First-principles data

| Compound | Symmetry | Method | Unit cell volume (72 atoms) [Å³] | Volume per atom [Å³] |
|---|---|---|---|---|
| Zr3V2Ga4 | #62 | r²SCAN | 1259 | 17.49 |